DFT results

Task: estimate the r2SCAN result for Ca1 O2 Sr1 [I4<sub>1</sub>/amd, tetragonal].
Answer: rms displacement along one axis at 298 K (Sr) 0.072 Å, rms displacement along one axis at 298 K (Ca) 0.079 Å and rms displacement along one axis at 298 K (O) 0.086 Å

Task: estimate the r2SCAN result for Ag6IrF12 [R-3].
Answer: rms displacement along one axis at 298 K (Ag) 0.141 Å, rms displacement along one axis at 298 K (Ir) 0.115 Å and rms displacement along one axis at 298 K (F) 0.170 Å

Task: estimate the r2SCAN result for B5 Cu1 O10 Tb1 [Ibam, orthorhombic].
Answer: rms displacement along one axis at 298 K (Tb) 0.068 Å, rms displacement along one axis at 298 K (Cu) 0.079 Å, rms displacement along one axis at 298 K (B) 0.073 Å and rms displacement along one axis at 298 K (O) 0.089 Å

Task: estimate the r2SCAN result for F6 Mg1 Rb4 [R-3c, rhombohedral].
Answer: rms displacement along one axis at 298 K (Rb) 0.138 Å, rms displacement along one axis at 298 K (Mg) 0.102 Å and rms displacement along one axis at 298 K (F) 0.127 Å

Task: estimate the r2SCAN result for Co5 Sb5 V4 [I-4, tetragonal].
Answer: rms displacement along one axis at 298 K (V) 0.065 Å, rms displacement along one axis at 298 K (Co) 0.065 Å and rms displacement along one axis at 298 K (Sb) 0.065 Å

Q: What does r2SCAN+rVV10 give for Ag1 Sc1 Se4 Sn1 [Imma, orthorhombic]?
A: The rms displacement along one axis at 298 K (Ag) is 0.148 Å, the rms displacement along one axis at 298 K (Sc) is 0.129 Å, the rms displacement along one axis at 298 K (Sn) is 0.118 Å and the rms displacement along one axis at 298 K (Se) is 0.115 Å.